Mg$_{3}$Y$_{3}$Ir$_{2}$Al in P31m, Co$_{\mathrm{Ir}}$ center, 1 out of 6 | DFT-PBEsol | density of states N(E) averaged over approximately E$_{F}$ ± 0.4 eV 0.670 states/eV per atom
La$_{5}$FeAg$_{2}$ in Pbam | DFT-HSE06 | density of states N(E) averaged over approximately E$_{F}$ ± 0.4 eV 0.906 states/eV per atom